Calculated properties

Q: What does r2SCAN meta-GGA give for monoclinic TmPt$_3$Si$_2$ (space group C2/m, monoclinic)?
A: The volume of the conventional unit cell (Z = 6) is 593.3 Å³.

Q: What does OFR2 give for rhombohedral ZrTiN$_2$ (space group R-3m, rhombohedral)?
A: The conventional cell volume (hexagonal axes, 12 atoms) is 128.2 Å³ and the volume per atom is 10.69 Å³.